When free carriers (electrons) in antifluorite Li2O is calculated with PBEsol on HSE06 bands, the drift mobility at 300 K is 200 cm²/(V s), the weighted mobility at 300 K is 230 cm²/(V s), the diffusion coefficient at 300 K is 5.2 cm²/s, the momentum relaxation time at 300 K is 59 fs, the acoustic branches share of resistance to nearest 5 percent is 0.00 and the conductivity mass at 300 K is 0.51 m_e.
We ran r2SCAN+rVV10 on C21H17NO (P2_1, No. 4) and found that its electron mass (along b) is 2.0 m_e and its electron mass (along a) is 18 m_e.
We ran PET-OMat-S+D3(BJ) (machine-learned potential) on C18H10F3NO6S4 (P-1) (at 2 GPa) (remark: without LO-TO splitting) and found that its highest zone-center phonon is 3164 cm⁻¹.
We ran r²SCAN on K2BaPuO4 (P2/m) and found that its magnetic moment is 0.00 μB per atom.
When SrY2Au2 (P4/mbm, No. 127) is calculated with r²SCAN, the mean Bader charge (Sr) is 1.05 e, the mean Bader charge (Y) is 1.58 e and the mean Bader charge (Au) is -2.10 e.
We ran r²SCAN on Ca10V6O25 (P-6, No. 174) and found that its strongest Raman line is 882 cm-1, its strongest Raman line percent of area is 26, its strongest Raman line efficiency is 180 ×10⁻⁹ per cm per sr, its total Raman efficiency is 720 ×10⁻⁹ per cm per sr and its mean electronic permittivity is 3.36.
We ran r2SCAN+rVV10 on NaCl-type GdTe and found that its magnetic moment is 0.00 μB per atom.
When NiPtIrO6 (P-31c, No. 163) is calculated with r2SCAN+U, the magnetisation is 0.12 T and the spin polarisation at Fermi level is -92 %.
When Zr7Re(P2O7)8 (P-1, No. 2) is calculated with PBE0, the volume is 14.8 Å³ per atom.
We ran r²SCAN on La3Pd4Cu2 (C2/m, No. 12) and found that its volume is 21.9 Å³ per atom.
We ran MS2 on Li3Ga (Fm-3m) and found that its volume is 15.7 Å³ per atom.
When an interstitial H atom in Sc6TeO12 (R-3, No. 148) (at the defect's most favorable μ limit) is calculated with r2SCAN with HSE06 band edges, the formation energy with Fermi level at valence band top (charge +1) is -1.88 eV and the formation energy with Fermi level at valence band top (charge -1) is 5.77 eV.
We ran DD-RSH-CAM on Li on Ca's site in Ca4(CN2)N2 (Pnma) (site 4c at 0.11 0.25 0.17) and found that its transition level above valence band (+3/+2) is 1.20 eV, its transition level below conduction band (+3/+2) is 2.22 eV, its transition level above valence band (0/-1) is 1.27 eV and its transition level below conduction band (0/-1) is 2.15 eV.
We ran r²SCAN on alpha-P3N5 (C2/c, No. 15) and found that its Frohlich mass (hole) is 1.1 m_e and its Frohlich mass (electron) is 1.3 m_e.
We ran r2SCAN with HSE06 band edges on As at the Se position in YCuSe2 (C2/m, No. 12) (Wyckoff site 4i, x = 0.38, y = 0, z = 0.71) and found that its transition level above valence band (0/-1) is 0.12 eV and its transition level below conduction band (0/-1) is 1.85 eV.
We ran a fit to the RPA's screening (on r2SCAN's bands) on CuAlTeSe (Cc, No. 9) and found that its inverse range of the screening is 1.20 Å⁻¹.
When Sc2Pt2Al3Ge (Cm, No. 8) is calculated with r²SCAN, the electrons per atom (filled shells, Sc 3d) is 1.8, the band centre from the Fermi level (filled shells, Sc 3d) is -2.29 eV, the electrons per atom (filled shells, Pt 5d) is 9.0, the band centre from the Fermi level (filled shells, Pt 5d) is -4.46 eV, the electrons per atom (filled shells, Al 3p) is 2.3 and the band centre from the Fermi level (filled shells, Al 3p) is -3.68 eV.
We ran r2SCAN+rVV10 on rhombohedral Fe2O3(0001) on hexagonal CdSe(0001)A and found that its work of separation is 1.11 J/m², its shortest distance across is 2.34 Å and its interface dipole is -0.77 eV.
When Tl2NbSCl5 (I4mm, No. 107) is calculated with BLYP, the electron effective mass is 1.87 electron masses.
When Rb3DyV2O8 (P-3m1) is calculated with r²SCAN, the nearest neighbours (V–O) is 1.65 Å, the nearest neighbours (Dy–O) is 2.26 Å and the nearest neighbours (Rb–O) is 2.73 Å.
We ran r2SCAN+U on MgFeO(BO3) warwickite(210) and found that its surface energy is 0.87 J/m².
We ran r²SCAN on Zr3N4(201) (Pnma, No. 62) (remark: may be polar) and found that its surface energy is 1.92 J/m².
When CdHg2Se2Te (Cmc2_1, No. 36) is calculated with GGA-PBEsol, the volume is 30.5 Å³ per atom.
We ran r²SCAN on LaNb3O9 (P21/m) (remark: has imaginary modes; without LO-TO splitting) and found that its highest zone-center phonon is 927 cm⁻¹.